MgAg₄Zn₅ [P4/mmm, no. 123] was studied in r²SCAN, where its formation energy equals -0.04 eV/atom.
Within r²SCAN, Sc₂Pd₃Sn [P3̄m1, no. 164] is found to have a states at the Fermi level per eV per atom of its element (Sc 3d) of 0.64, a states at the Fermi level per eV per atom of its element (Pd 4d) of 0.22, a states at the Fermi level per eV per atom of its element (Sn 5s) of 0.033 and a states at the Fermi level per eV per atom of its element (Sn 5p) of 0.43.
MgTiTeO₆ [P3̄1c, no. 163] (absolute temperature 600 K) was studied in r²SCAN, where its frequency below which heat is carried in 100 nm grains (50%) equals 85 cm-1 and its frequency below which heat is carried in 100 nm grains (90%) equals 275 cm-1.
Tl₃NpBr₆ [P2₁/c, no. 14] was studied in r2SCAN+U, where its energy above hull equals 28 meV/atom and its density equals 5.91 g/cm³.
Mg₂InNbN₄ [Pmn2₁, no. 31] was studied in r²SCAN, where its distance to the next valence band equals 0.00 eV.
Li₄SrBi₂ [R3̄m, no. 166] was studied in HSE, where its calculated least direct gap equals 1.26 eV, its calculated band gap with spin-orbit coupling equals 0.35 eV and its calculated least direct gap with spin-orbit coupling equals 0.64 eV.
Within r²SCAN, Y₅InAl₂ [I4/mcm, no. 140] is found to have a nearest neighbours (Al–Al) of 2.71 Å, a nearest neighbours (Y–Al) of 3.11 Å and a nearest neighbours (Y–In) of 3.30 Å.
Within r²SCAN, a (100) slab of Mg₂TiIr₅B₂ [P4/mbm, no. 127] (outermost layer B, subsurface Ir) is found to have a work function of 4.95 eV.
Holes in YCu2ScTe4 [P2/m] was studied in HSE06+SOC, where its highest power factor over relaxation time (with a coefficient of at least 100 microvolt per K, 300 K) equals 3.2 ×10¹⁰ W/(m K² s).
Within r²SCAN, MnPd₈Cu₂ [C2/m, no. 12] is found to have a shear modulus of 55.5 GPa, a Young's modulus of 150 GPa, a Poisson ratio of 0.35, a density of 10.9 g/cm³, a hydrostatic bulk modulus of 172 GPa and a universal anisotropy index of 1.6.
Within r²SCAN, cuprite (Cu₂O) (spin-paired calculation) is found to have a formation energy of -0.49 eV/atom. Experimentally, Cu2O (Pn-3m) has a formation enthalpy of -41 kcal/mol.
Within r²SCAN, TiPd₆Sb [P4/mmm, no. 123] is found to have a states at Fermi level with spin-orbit coupling of 0.48 per eV per atom.